Compound	Space group	Case	Method	Result
Ga4Pt3PdSr2	P-4m2	-	DFT (r2SCAN)	calculated band gap with spin-orbit coupling 0.00 eV
Y1.25La0.75O3	Ia-3	random alloy	hybrid DFT (HSE06)	calculated band gap with spin-orbit coupling 5.22 eV; calculated least direct gap 5.38 eV; calculated gap bowing 0.82 eV
GaAu2AgCa	I-4m2	-	DFT (r2SCAN)	calculated band gap with spin-orbit coupling 0.00 eV
BiPdBa4	C2/c	-	DFT (r2SCAN)	calculated band gap with spin-orbit coupling 0.00 eV
BiSnPdBa	Cmcm	-	r2SCAN+rVV10	calculated band gap with spin-orbit coupling 0.00 eV
Ba6SbI3Br2	C2/m	-	r2SCAN+rVV10	calculated band gap with spin-orbit coupling 0.00 eV
SrW0.5Cr0.5O4	I4_1/a	configurationally random alloy	hybrid DFT (HSE06)	calculated band gap with spin-orbit coupling 4.11 eV
GaIr2Ti2Li2Si	P-4m2	-	DFT (r2SCAN)	calculated band gap with spin-orbit coupling 0.00 eV